Calculated properties

Within r²SCAN+rVV10 with HSE06 band edges, LaOBr/MoTe₂ bilayer is found to have a conduction band lineup (top layer measured from the bottom layer) of 1.31 eV.

EuSnF₇ (europium tin fluoride) (P2₁, No. 4) was studied in r2SCAN, where its energy above the hull (EAH) equals 8 meV/atom, its atomisation energy per atom equals 4.58 eV per atom, its ρ_calc equals 4.79 g/cm³ and its formation energy with SOC equals -3.295 eV per atom.

Within r²SCAN+D4+SOC, KNaF₂ (potassium sodium fluoride) (R-3m, No. 166) is found to have a V/N of 22.7 Å³/atom.

the Ta-Ti-Zn compound TaTiZn₄ (Pmmm, No. 47) was studied in r2SCAN, where its formation energy per atom equals -0.12 eV per atom.